Computed values

Compound  Space group  Functional  Remark  Net moment per formula unit [μB]
LiCo3Ni4H2  P-3m1  DFT-r2SCAN  the magnetic order is undecided  7.46
orthorhombic Cd2MnSeTe2  Imm2  DFT-r2SCAN  another spin order may be lower  5.00
tetragonal MgZnPo2  I-42d  r2SCANh  -  0.00
rhombohedral thallium cadmium ruthenium oxide (Tl2CdRuO6)  R3  DFT-r2SCAN  -  2.10
cubic vanadium sulfide (VS2)  Pa-3  DFT-r2SCAN  another spin order may be lower  3.0
Ni3Sn-type Sc3In  -  DFT-r2SCAN  -  1.9
orthorhombic (CO2)(TeF6)  Cmmm  r2SCAN+rVV10  -  0.00
tetragonal In2GeTe  I-42d  DFT-r2SCAN  -  0.00